[r2SCAN+rVV10] amorphous Si0.5B0.25Li0.25Ox (remark: a learned potential made the glass): harmonic phonon specific heat at 500 K = 1.14 J/g·K, harmonic phonon specific heat at 600 K = 1.22 J/g·K
[r2SCAN+rVV10] amorphous In0.62Ge0.18Sn0.13Zn0.07Ox (remark: a learned potential made the glass): harmonic phonon specific heat at 500 K = 0.451 J/g·K, harmonic phonon specific heat at 600 K = 0.465 J/g·K
[DFT-r2SCAN] amorphous Mo–Zn–N (57 at.% Mo, 19 at.% Zn and 24 at.% N) (remark: a learned potential made the glass): harmonic phonon specific heat at 500 K = 0.333 J/g·K, harmonic phonon specific heat at 600 K = 0.339 J/g·K
[r2SCAN+rVV10] amorphous Sn0.7Si0.16Zn0.14Ox (remark: a learned potential made the glass): harmonic phonon specific heat at 100 K = 0.171 J/g·K, harmonic phonon specific heat at 150 K = 0.255 J/g·K, harmonic phonon specific heat at 200 K = 0.321 J/g·K, harmonic phonon specific heat at 250 K = 0.373 J/g·K, harmonic phonon specific heat at room temperature = 0.411 J/g·K, harmonic phonon specific heat at 400 K = 0.463 J/g·K
[r2SCAN+rVV10] amorphous SiNH (atomic ratio Si:N:H = 31:43:26, 2.112 g/cc) (remark: a learned potential made the glass): harmonic phonon specific heat at 500 K = 1.16 J/g·K, harmonic phonon specific heat at 600 K = 1.25 J/g·K
[r2SCAN+rVV10] amorphous In0.45Zn0.32Ge0.23Ox (remark: a learned potential made the glass): harmonic phonon specific heat at 100 K = 0.194 J/g·K, harmonic phonon specific heat at 150 K = 0.277 J/g·K, harmonic phonon specific heat at 200 K = 0.340 J/g·K, harmonic phonon specific heat at 250 K = 0.386 J/g·K, harmonic phonon specific heat at room temperature = 0.421 J/g·K, harmonic phonon specific heat at 400 K = 0.464 J/g·K
[r2SCAN+rVV10] amorphous silicon aluminum zirconium oxynitride (Si0.56Al0.37Zr0.07O1.656N0.106) (remark: a learned potential made the glass): harmonic phonon specific heat at 500 K = 0.923 J/g·K, harmonic phonon specific heat at 600 K = 0.979 J/g·K
[r2SCAN+rVV10] amorphous Si68Y24Sr8 oxide (remark: a learned potential made the glass): harmonic phonon specific heat at 100 K = 0.237 J/g·K, harmonic phonon specific heat at 150 K = 0.357 J/g·K, harmonic phonon specific heat at 200 K = 0.454 J/g·K, harmonic phonon specific heat at 250 K = 0.532 J/g·K, harmonic phonon specific heat at room temperature = 0.595 J/g·K, harmonic phonon specific heat at 400 K = 0.689 J/g·K
[DFT-r2SCAN] amorphous Zr66Ta34 (remark: a learned potential made the glass; some cells are partly ordered): harmonic phonon specific heat at 100 K = 0.156 J/g·K, harmonic phonon specific heat at 150 K = 0.180 J/g·K, harmonic phonon specific heat at 200 K = 0.190 J/g·K, harmonic phonon specific heat at 250 K = 0.195 J/g·K, harmonic phonon specific heat at room temperature = 0.198 J/g·K, harmonic phonon specific heat at 400 K = 0.201 J/g·K
[r2SCAN+rVV10] amorphous Zn46Ge29Sn25 oxide (remark: a learned potential made the glass): harmonic phonon specific heat at 500 K = 0.534 J/g·K, harmonic phonon specific heat at 600 K = 0.553 J/g·K
[r2SCAN+rVV10] amorphous Ge–Sb–Te–Se (22 at.% Ge, 22 at.% Sb, 22 at.% Te and 34 at.% Se) (remark: a learned potential made the glass): harmonic phonon specific heat at 100 K = 0.196 J/g·K, harmonic phonon specific heat at 150 K = 0.224 J/g·K, harmonic phonon specific heat at 200 K = 0.236 J/g·K, harmonic phonon specific heat at 250 K = 0.243 J/g·K, harmonic phonon specific heat at room temperature = 0.246 J/g·K, harmonic phonon specific heat at 400 K = 0.250 J/g·K
[r2SCAN+rVV10] amorphous La0.61Hf0.39Ox (remark: a learned potential made the glass): harmonic phonon specific heat at 100 K = 0.147 J/g·K, harmonic phonon specific heat at 150 K = 0.209 J/g·K, harmonic phonon specific heat at 200 K = 0.252 J/g·K, harmonic phonon specific heat at 250 K = 0.282 J/g·K, harmonic phonon specific heat at room temperature = 0.303 J/g·K, harmonic phonon specific heat at 400 K = 0.328 J/g·K
[r2SCAN+rVV10] amorphous Ge–As–Se (7 at.% Ge, 15 at.% As and 78 at.% Se) (remark: a learned potential made the glass): harmonic phonon specific heat at 500 K = 0.314 J/g·K, harmonic phonon specific heat at 600 K = 0.316 J/g·K
[r2SCAN+rVV10] amorphous silicon zirconium oxynitride (Si0.95Zr0.05O0.633N0.911) (remark: a learned potential made the glass): harmonic phonon specific heat at 500 K = 0.910 J/g·K, harmonic phonon specific heat at 600 K = 0.975 J/g·K
[r2SCAN+rVV10] amorphous ZrTiOx (Zr:Ti = 51:49) (remark: a learned potential made the glass): harmonic phonon specific heat at 500 K = 0.649 J/g·K, harmonic phonon specific heat at 600 K = 0.673 J/g·K
[r2SCAN+rVV10] amorphous TiPbOx (Ti:Pb = 80:20) (remark: a learned potential made the glass): harmonic phonon specific heat at 100 K = 0.197 J/g·K, harmonic phonon specific heat at 150 K = 0.299 J/g·K, harmonic phonon specific heat at 200 K = 0.379 J/g·K, harmonic phonon specific heat at 250 K = 0.439 J/g·K, harmonic phonon specific heat at room temperature = 0.483 J/g·K, harmonic phonon specific heat at 400 K = 0.540 J/g·K
[r2SCAN+rVV10] amorphous C48N22Si16H14 at 2.307 g/cm³ (remark: a learned potential made the glass): harmonic phonon specific heat at 100 K = 0.195 J/g·K, harmonic phonon specific heat at 150 K = 0.357 J/g·K, harmonic phonon specific heat at 200 K = 0.517 J/g·K, harmonic phonon specific heat at 250 K = 0.666 J/g·K, harmonic phonon specific heat at room temperature = 0.801 J/g·K, harmonic phonon specific heat at 400 K = 1.02 J/g·K
[r2SCAN+rVV10] amorphous Zr86Hf14 oxide (remark: a learned potential made the glass): harmonic phonon specific heat at 500 K = 0.495 J/g·K, harmonic phonon specific heat at 600 K = 0.511 J/g·K
[r2SCAN+rVV10] amorphous SiLaOx (Si:La = 78:22) (remark: a learned potential made the glass): harmonic phonon specific heat at 500 K = 0.702 J/g·K, harmonic phonon specific heat at 600 K = 0.742 J/g·K
[r2SCAN+rVV10] amorphous La41Zr30Ta29 oxide (remark: a learned potential made the glass): harmonic phonon specific heat at 100 K = 0.152 J/g·K, harmonic phonon specific heat at 150 K = 0.223 J/g·K, harmonic phonon specific heat at 200 K = 0.275 J/g·K, harmonic phonon specific heat at 250 K = 0.314 J/g·K, harmonic phonon specific heat at room temperature = 0.341 J/g·K, harmonic phonon specific heat at 400 K = 0.375 J/g·K
[r2SCAN+rVV10] amorphous Al0.65La0.25Sr0.1Ox (remark: a learned potential made the glass): harmonic phonon specific heat at 100 K = 0.206 J/g·K, harmonic phonon specific heat at 150 K = 0.310 J/g·K, harmonic phonon specific heat at 200 K = 0.396 J/g·K, harmonic phonon specific heat at 250 K = 0.463 J/g·K, harmonic phonon specific heat at room temperature = 0.515 J/g·K, harmonic phonon specific heat at 400 K = 0.585 J/g·K
[r2SCAN+rVV10] amorphous Ge–Si–Se (46 at.% Ge, 17 at.% Si and 37 at.% Se) (remark: a learned potential made the glass): harmonic phonon specific heat at 100 K = 0.224 J/g·K, harmonic phonon specific heat at 150 K = 0.280 J/g·K, harmonic phonon specific heat at 200 K = 0.311 J/g·K, harmonic phonon specific heat at 250 K = 0.329 J/g·K, harmonic phonon specific heat at room temperature = 0.340 J/g·K, harmonic phonon specific heat at 400 K = 0.352 J/g·K
[r2SCAN+rVV10] amorphous SiZrOx (Si:Zr = 61:39) (remark: a learned potential made the glass): harmonic phonon specific heat at 100 K = 0.222 J/g·K, harmonic phonon specific heat at 150 K = 0.342 J/g·K, harmonic phonon specific heat at 200 K = 0.438 J/g·K, harmonic phonon specific heat at 250 K = 0.516 J/g·K, harmonic phonon specific heat at room temperature = 0.578 J/g·K, harmonic phonon specific heat at 400 K = 0.669 J/g·K
[DFT-r2SCAN] Ni–Ta–Si glass (61 at.% Ni, 6 at.% Ta and 33 at.% Si) (remark: a learned potential made the glass; some cells are partly ordered): harmonic phonon specific heat at 500 K = 0.427 J/g·K, harmonic phonon specific heat at 600 K = 0.433 J/g·K
[r2SCAN+rVV10] amorphous HfAlOx (Hf:Al = 80:20) (remark: a learned potential made the glass): harmonic phonon specific heat at 100 K = 0.120 J/g·K, harmonic phonon specific heat at 150 K = 0.181 J/g·K, harmonic phonon specific heat at 200 K = 0.232 J/g·K, harmonic phonon specific heat at 250 K = 0.270 J/g·K, harmonic phonon specific heat at room temperature = 0.299 J/g·K, harmonic phonon specific heat at 400 K = 0.337 J/g·K